First-principles data

Crystal	Space group	Method	Result
Mg₂Sc₂O₅	Pbam	r2SCAN meta-GGA	cell volume 384.1 Å³; number of formula units Z 4
(S2)(AsCl3)	P-1	rev-vdW-DF2	unit cell volume 348.8 Å³; number of formula units Z 2; volume per atom 29.07 Å³
ordered Hg₀.₂Zn₀.₈S₀.₈Se₀.₂	Imm2	PET-OMAD-S (machine-learned potential)	volume of the unit cell 418.8 Å³; number of atoms in the cell 20
ZrSe₂	P2₁/c	GFN1-xTB (tight binding)	cell volume 279.2 Å³; number of atoms in the cell 12